compound & symmetry & case & theory & remark & result \\
\hline
Ta$_4$NbSn & C2/m & - & r²SCAN & - & optical absorption per unit volume of a small spherical particle in water between 400 and 700 nm 11 μm²/μm³; optical absorption per unit volume of a small spherical particle in water between 700 and 1350 nm 4.2 μm²/μm³ \\
MgGaF5 & C2221 & O on F's site, site 4a at 0.66 0 0 & r2SCAN with HSE06 band edges & - & ZPL position for hole capture by a center of charge -1 4.41 eV; Franck–Condon shift for hole capture at charge -1 1.78 eV; mean phonon energy ħω for hole capture at q = -1 55 meV; lower bound on the HR factor for hole capture at charge -1 32.3; crossing-point barrier for nonradiative multiphonon hole capture by the center in charge state -1 0.97 eV; photoluminescence peak energy for radiative recombination of a valence-band hole with the defect in charge state -1 2.63 eV \\
SrFeSbO$_5$ & C2/c & - & r2SCAN+U & - & largest local moment 3.79 μ_B; J$_s$ 0.00 T; FM stabilisation energy against the most favourable competing order -18 meV per magnetic atom \\
LaNiP & P6$_3$/mmc & - & r²SCAN & - & density of states at the Fermi energy 0.39 per eV per atom \\
P42/mnm MgSb2O6(100) on P4mm BaTiO3(100) & - & - & r2SCAN+rVV10 with HSE06 band edges & - & barrier height for holes going from MgSb$_2$O$_6$ to BaTiO$_3$ -1.82 eV; barrier height for electrons going from BaTiO$_3$ to MgSb$_2$O$_6$ -1.84 eV \\
amorphous Ga2O3 & - & - & r²SCAN & a learned potential made the glass & static relative permittivity 11.30; optical dielectric constant 3.55 \\
WMo$_3$Se$_2$S$_6$ & P3m1 & - & r2SCAN + SOC & - & r2SCAN+SOC band gap 0.80 eV \\
SrGaAl & P-6m2 & - & r²SCAN & - & theoretical E$_{gap}$ 0.0 eV \\
TiNi & Pmma & lattice fixed to that of TiPd & HSE06 & without LO-TO splitting & ω$_{max}$(Γ) 189 cm-1 \\
TiPtSi & F-43m & holes & HSE06 + SOC & - & 900 K Seebeck coefficient when doped to 1e+18 carriers per cubic centimeter 773 μV/K; 900 K Seebeck coefficient when doped to 1e+19 carriers per cubic centimeter 576 μV/K; 900 K Seebeck coefficient when doped to 1e+20 carriers per cubic centimeter 379 μV/K; 900 K Seebeck coefficient when doped to 1e+21 carriers per cubic centimeter 195 μV/K \\
Sr$_2$CuCl$_6$ & P2$_1$/c & evaluated at temperature T = 300 K & r2SCAN+rVV10 & - & intragranular κ$_{lat}$ along the a axis (grain size 100 nm) 0.82 W m-1 K-1; single-grain lattice thermal conductivity κ$_l$ (b axis, 100 nm grain) 0.79 W m-1 K-1; intragrain lattice thermal conductivity along c for a grain size of 100 nm 0.84 W m-1 K-1 \\
PrLuO3 & Pnma & - & r²SCAN & - & strongest infrared line wavenumber 357 cm-1; integrated molar absorption coefficient of the strongest IR band 707 km/mol; total intensity of the IR-active modes 4372 km/mol; maximum polar-mode LO frequency ω$_{LO}$ 609 cm-1 \\
NiRhCm$_2$O$_6$ & P2$_1$/c & - & r2SCAN+U & - & ρλ along the worst axis 67.2 ×10⁻¹⁶ Ω m²; transport spin polarization P$_t$ 100 % \\
Cu2V6O15 & P-1 & (011) surface & r²SCAN & - & surface energy σ 0.4 J/m2 \\
InGaSTe & P-3m1 & -1.5% biaxial strain in the (0001) plane & HSE06+D3(BJ) & - & volume per atom 26 Å^3/atom \\
Ba2MgIr2Ga & Ibam & - & r²SCAN & - & average Bader charge of Ba 1.10 e; average Bader charge of Mg 1.52 e; average Bader charge of Ir -2.08 e; average Bader charge of Ga 0.44 e \\